Within DFT (r2SCAN), Y₆CP₂Te₃ [C2/m, #12] is found to have a width of hyperbolic range of 0.37 eV and a mean interband ε2 from 800 to 2500 nm of 0.79. Within r2SCAN+rVV10, La2NiSb4 [P-4m2] is found to have a width of hyperbolic range of 0.26 eV and a mean interband ε2 from 800 to 2500 nm of 29.